Computed values

| formula | case | theory | remark | result |
|---|---|---|---|---|
| B-Ta$_2$O$_5$ | gadolinium substitutional on tantalum | r2SCAN with HSE06 band edges | further charges may be stable | Franck–Condon shift for electron capture at charge -1 1.37 eV; average phonon energy for electron capture in charge state -1 53 meV; lower bound to the Huang-Rhys S factor for electron capture at a centre in charge state -1 25.7; classical electron capture barrier for charge state -1 0.84 eV; vertical emission energy for radiative electron capture by the -1 state 2.15 eV |
| zinc-blende Ge$_{0.5}$Si$_{0.5}$ | iridium substitutional on germanium | r2SCAN with HSE06 band edges | - | relaxation energy for hole capture in charge state -1 0.20 eV; avg. phonon energy (h⁺ capture at q = -1) 30 meV; lower bound to the Huang-Rhys S factor for hole capture at a centre in charge state -1 6.8 |